Simulation summary

According to LDA, chalcopyrite MgSiN2 (I-42d, No. 122) has a volume of the conventional unit cell of 166.3 Å³ and a number of formula units Z of 4.